Computed values

Task: estimate the r2SCAN+U result for a (111̄) slab of monoclinic Mn₂O(BO₃) in P2₁/c, No. 14 (terminated by O over OB, from the bulk band edges).
Answer: conduction band minimum below the vacuum level 3.87 eV

Task: estimate the r2SCAN meta-GGA result for rhombohedral Sr₁₄Al₈Ge₃(101̄1) surface in R3̄, No. 148 (terminated by Sr₂Al (out of Sr₃Al₂) over Al, from the bulk band edges).
Answer: conduction band minimum below the vacuum level 2.85 eV

Task: estimate the SCAN result for orthorhombic ordered Sn₀.₅Ge₀.₅Te(100) surface in Fdd2, No. 43 (19.4 Å film).
Answer: conduction band minimum below the vacuum level 4.31 eV

Q: What does r2SCAN meta-GGA give for the (21-1) surface of La15GdO24 in C2 (ending in 3 O over 3 O and 6 O, from the bulk band edges)?
A: The conduction band minimum below the vacuum level is 1.41 eV.

Q: What does EV93 give for orthorhombic ordered Hg₀.₅Zn₀.₅S(010) surface in Pna2₁, No. 33 (4.0 Å film)?
A: The conduction band minimum below the vacuum level is 3.33 eV.

Task: estimate the HSE06 hybrid DFT result for monoclinic In₂Nb₃F₉(001) surface in C2/m, No. 12 (terminated by 2 In over 5 F, from the bulk band edges).
Answer: conduction band minimum below the vacuum level 2.37 eV

Task: estimate the LAK result for wolframite-type magnesium tungstate(001) surface in P2/c, No. 13 (4.9 Å film).
Answer: conduction band minimum below the vacuum level 3.19 eV

Task: estimate the HSE06 hybrid DFT result for monoclinic silver diphosphide(101̄) surface in P2₁/c, No. 14 (terminated by P over P and Ag, from the bulk band edges).
Answer: conduction band minimum below the vacuum level 4.25 eV

Task: estimate the r2SCAN meta-GGA result for the (010) surface of CsNbB2O6 in Pmn21 (ending in O over Cs and Nb, from the bulk band edges).
Answer: conduction band minimum below the vacuum level 2.26 eV

Q: What does HSE06 hybrid DFT give for tetragonal CFTSe(101) surface in I4̄2m, No. 121 (terminated by Sn over Se, from the bulk band edges)?
A: The conduction band minimum below the vacuum level is 4.09 eV.

Q: What does WC give for orthorhombic InAl₂AsSb₂(010) surface in Imm2, No. 44 (6.5 Å film)?
A: The conduction band minimum below the vacuum level is 4.80 eV.

Task: estimate the HSE06 hybrid DFT result for rhombohedral Ge₉C(112̄0) surface in R3m, No. 160 (7.8 Å film).
Answer: conduction band minimum below the vacuum level 4.50 eV

Task: estimate the r2SCAN+rVV10 result for monoclinic Bi₃AsS₆(101̄) surface in P2₁/m, No. 11 (terminated by S over Bi, from the bulk band edges).
Answer: conduction band minimum below the vacuum level 5.01 eV

Task: estimate the r2SCAN+rVV10 result for orthorhombic Ba₂HoInSe₅(100) surface in Cmc2₁, No. 36 (terminated by half a layer of Ba₂HoInSe₅ over Ba₂HoInSe₅, from the bulk band edges) (remark: 4f levels left out).
Answer: conduction band minimum below the vacuum level 3.43 eV

Task: estimate the r2SCAN+U result for the (10-11) surface of MgMn(CO3)2 in R-3 (ending in half a plane of MgO2 over CO, from the bulk band edges).
Answer: conduction band minimum below the vacuum level 1.60 eV

Task: estimate the DFT (PBEsol) result for cubic Fr₂KAlCl₆(110) surface in Fm3̄m, No. 225 (15.0 Å film).
Answer: conduction band minimum below the vacuum level 2.19 eV

Q: What does HSE12 give for orthorhombic Rb₃TaSe₂Po₂(110) surface in Fmm2, No. 42 (17.0 Å film)?
A: The conduction band minimum below the vacuum level is 2.81 eV.

Task: estimate the r2SCAN meta-GGA result for monoclinic K₂NaTlO₃(010) surface in P2₁/c, No. 14 (terminated by K over K and NaTlO, from the bulk band edges).
Answer: conduction band minimum below the vacuum level 2.39 eV

Task: estimate the r2SCAN meta-GGA result for monoclinic Ca₃Ge₂As₄(101̄) surface in P2₁/c, No. 14 (terminated by Ge over Ge and CaAs₂, from the bulk band edges).
Answer: conduction band minimum below the vacuum level 3.31 eV

Q: What does HISS give for Va_Se× in a sheet of PtSe₂Br₂ (20-atom cell) (remark: doubtful)?
A: The conduction band minimum below the vacuum level is 6.35 eV.

Q: What does HSE06 hybrid DFT give for orthorhombic ordered Sn₀.₂₅Si₀.₂₅Ge₀.₅(010) surface in Imm2, No. 44 (13.6 Å film, hydrogen-capped)?
A: The conduction band minimum below the vacuum level is 3.94 eV.

Q: What does r2SCAN+rVV10 give for the (10-1) surface of Sr3Al2Bi4 in C2/c (ending in AlBi over Sr, from the bulk band edges)?
A: The conduction band minimum below the vacuum level is 3.12 eV.

Q: What does r2SCAN+U give for orthorhombic BaSm₂CoO₅(100) surface in Immm, No. 71 (terminated by BaSm₂CoO₅ over BaSm₂CoO₅, from the bulk band edges) (remark: 4f levels left out)?
A: The conduction band minimum below the vacuum level is 1.24 eV.

Q: What does r2SCAN meta-GGA give for trigonal Ba₂LaFe₃O₉(101̄1) surface in P3̄m1, No. 164 (terminated by half a layer of FeO₂ over O, from the bulk band edges)?
A: The conduction band minimum below the vacuum level is 4.07 eV.